Calculations on InF2 in Fm-3m with r2SCAN+rVV10 yield a conventional cell volume (12 atoms) of 172.4 Å³.

Calculations on FeIrSi₂ in P4/mmm with HSE06 yield a unit-cell volume of 46.90 Å³ and a number of formula units Z of 1.

Calculations on Au3Cu2 in C2/m with PET-OMAD-S (machine-learned potential) yield a cell volume V (10 atoms) of 148.6 Å³.

Calculations on B1 cadmium monoxide with PBE+D3(BJ) yield a cell volume of 107.1 Å³ and a number of atoms in the cell of 8.

With PBE, we obtain for B₆Li₇ in P6̄m2 a unit cell volume (Z = 1) of 132.7 Å³ and a volume per atom of 10.21 Å³.

With PBEsol, we obtain for BiCu₄In₃ in C2/c a volume of the unit cell of 600.5 Å³ and a number of atoms in the cell of 32.

With r2SCAN+rVV10, we obtain for Rb2CaBrCl3 in Immm a unit-cell volume of 484.0 Å³, a number of atoms in the cell of 14 and a volume per atom of 34.57 Å³.

Calculations on AgCaO₄P in Cmcm with r2SCAN yield a unit cell volume (Z = 4) of 359.2 Å³ and a volume per atom of 12.83 Å³.

Calculations on Ca₂InLaS₃Se in Pm with r2SCAN yield a volume of the conventional unit cell of 210.7 Å³, a number of atoms in the cell of 8 and a volume per atom of 26.34 Å³.

With PBEsol, we obtain for Ir₃Re in P6₃/mmc a volume of the conventional unit cell of 112.8 Å³ and a number of formula units Z of 2.

Calculations on tetragonal hafnium(IV) oxide with PET-OMat-S+D3(BJ) (machine-learned potential) yield a cell volume V of 66.14 Å³, a number of formula units Z of 2 and a volume per atom of 11.02 Å³.

Calculations on gallium(III) arsenate (GaAsO₄) in Pnma with r2SCAN+rVV10 yield a unit cell volume of 267.1 Å³, a number of formula units Z of 4 and a volume per atom of 11.13 Å³.